Calculated properties

We ran r2SCAN meta-GGA on AuS3SrY [C2/m, #12] and found that its unit cell volume is 556.4 Å³, its number of atoms in the cell is 24 and its volume per atom is 23.18 Å³.